Within r2SCAN+rVV10 shifted to the HSE06 gap, KCuInCl6 in C2 is found to have a static refractive index n(0) of 1.72, an electronic dielectric constant of 2.96, an optical constant n at 589 nm of 1.76, an optical anisotropy Δn in the long-wavelength limit of 0.106, a birefringence at a wavelength of 589 nm of 0.128 and a νd of 25.